First-principles data

According to G0W0@r2SCAN, with spin-orbit coupling where it matters, averaged at 300 K, over all directions, Ag2ZnSiS4 (space group Pc) has an average electron effective mass m_e* from G0W0 of 0.216 m_e.

At the G0W0@r2SCAN, with spin-orbit coupling where it matters, averaged at 300 K, over all directions level, In4SnTe7 (space group Pmn21) shows an average electron effective mass m_e* from G0W0 of 0.522 m_e.

According to G0W0@r2SCAN, with spin-orbit coupling where it matters, averaged at 300 K, over all directions, trigonal Pd2HfS6 (space group P-3m1, No. 164) (start: r²SCAN, carriers: electrons) has an average electron effective mass m_e* from G0W0 of 0.61 m_e.